With r2SCAN+rVV10 and r2SCAN, we obtain for monoclinic In2Ag2SiSe6 [Cc] a peak electromechanical coupling k² of the shear thickness mode of 2.3 %, a largest effective transverse piezoelectric coefficient of a clamped film of 0.23 C m⁻² and a maximum piezoelectric energy-harvesting figure of merit (FOM) of 0.51 GPa.

With r2SCAN+rVV10 and r2SCAN, we obtain for trigonal CuYTe2 [P3m1] a peak electromechanical coupling k² of the shear thickness mode of 0.9 %, a largest effective transverse piezoelectric coefficient of a clamped film of 0.14 C m⁻² and a maximum piezoelectric energy-harvesting figure of merit (FOM) of 0.14 GPa.